At the PET-OMat-S (machine-learned potential) level, Al2PBi [R3m] shows a volume of the unit cell (hexagonal axes, 12 atoms) of 319.2 Å³.
At the PET-OMAD-S (machine-learned potential) level, TaRh [P4/mmm] shows a volume of the unit cell (2 atoms) of 30.74 Å³ and a volume per atom of 15.37 Å³.
According to vdW-DF2, Sr2PdAg [P4/mmm] has a volume of the unit cell (4 atoms) of 120.2 Å³ and a volume per atom of 30.05 Å³.
At the r2SCAN+rVV10 level, Bi2ThCs2 [Ibam] shows a volume of the unit cell (20 atoms) of 1087 Å³.
According to r²SCAN, Al6CuCo3 [P3m1] has a volume of the unit cell of 135.9 Å³, a number of formula units Z of 1 and a volume per atom of 13.59 Å³.
According to r²SCAN, AlCu2 [Cmcm] has a volume of the unit cell of 147.7 Å³ and a number of formula units Z of 4.
At the r²SCAN level, ZnCu4Mn [C2/m] shows a volume of the unit cell (Z = 2) of 147.6 Å³.
According to r²SCAN, Ti35Ta [P-6m2] has a volume of the unit cell of 623.9 Å³ and a number of atoms in the cell of 36.
According to r²SCAN, Pd4Ag2Au [C2] has a volume of the unit cell of 446.6 Å³ and a number of atoms in the cell of 28.
At the r²SCAN level, MgCaPH [R-3m] shows a volume of the unit cell (hexagonal axes) of 445.1 Å³, a number of atoms in the cell of 24 and a volume per atom of 18.55 Å³.
At the PET-OMat-S (machine-learned potential) level, VTaO4 [Cmmm] shows a volume of the unit cell of 138.5 Å³ and a number of formula units Z of 2.
At the GGA-PBEsol level, CoVSi [F-43m] shows a volume of the unit cell of 153.9 Å³ and a number of atoms in the cell of 12.
According to r²SCAN, WMnZn2N4 [I-42m] has a volume of the unit cell of 197.9 Å³ and a number of atoms in the cell of 16.
According to HSE, MnCoY [Pmma] has a volume of the unit cell (Z = 2) of 102.9 Å³.
At the r²SCAN level, Ba4GeO [Cmcm] shows a volume of the unit cell (24 atoms) of 998.6 Å³.
At the vdW-DF3-opt1 level, kesterite copper zinc tin selenide shows a volume of the unit cell (16 atoms) of 367.0 Å³.
According to GGA-PBE, HgSb3 [I4/mmm] has a volume of the unit cell of 216.3 Å³, a number of formula units Z of 2 and a volume per atom of 27.04 Å³.
According to r2SCAN+SOC, Ti3Mo3RhCu [R3] has a volume of the unit cell (hexagonal axes) of 361.1 Å³, a number of formula units Z of 3 and a volume per atom of 15.05 Å³.
According to r2SCAN+U, Cu5O10P2 [P-1] has a volume of the unit cell of 193.6 Å³ and a number of atoms in the cell of 17.
At the PET-OMat-S (machine-learned potential) level, Al3GaAs2Sb2 [Cm] shows a volume of the unit cell (16 atoms) of 428.0 Å³.
At the PET-OMAD-S (machine-learned potential) level, W3MoO12 [R-3] shows a volume of the unit cell (hexagonal axes) of 635.5 Å³, a number of formula units Z of 3 and a volume per atom of 13.24 Å³.
At the PET-MAD-S 1.6 (machine-learned potential) level, MgCdF4 [Cmmm] shows a volume of the unit cell of 156.4 Å³ and a number of formula units Z of 2.
At the HSE level, Mg2LaNbO6 [I4/m] shows a volume of the unit cell (20 atoms) of 274.2 Å³.
At the r²SCAN level, ScKTe2 [R-3m] shows a volume of the unit cell (hexagonal axes) of 391.2 Å³ and a number of formula units Z of 3.
According to rev-vdW-DF2, SnSe2 [R-3m] has a volume of the unit cell (hexagonal axes, 18 atoms) of 472.3 Å³ and a volume per atom of 26.24 Å³.
At the r²SCAN level, wurtzite ZnTe [P63mc] shows a volume of the unit cell (4 atoms) of 114.4 Å³ and a volume per atom of 28.59 Å³.
According to rev-vdW-DF2, Li2Y2IBr7 [Cm] has a volume of the unit cell of 727.2 Å³ and a number of atoms in the cell of 24.
At the GGA-PBEsol level, In2Ti6CN [Fm-3m] shows a volume of the unit cell of 581.9 Å³, a number of atoms in the cell of 40 and a volume per atom of 14.55 Å³.
According to PBE+U, Zn4Co2Cs2O7 [P42/mnm] has a volume of the unit cell of 437.7 Å³ and a number of formula units Z of 2.
At the GGA-PBE level, ZrNiAl-type SnPdLa shows a volume of the unit cell of 219.1 Å³ and a number of atoms in the cell of 9.
At the r2SCAN+rVV10 level, LiFeSe2 [P42/mcm] shows a volume of the unit cell of 180.3 Å³, a number of atoms in the cell of 8 and a volume per atom of 22.54 Å³.
At the EAM (force field) level, NiW3 [Pm-3m] shows a volume of the unit cell of 63.40 Å³ and a number of formula units Z of 1.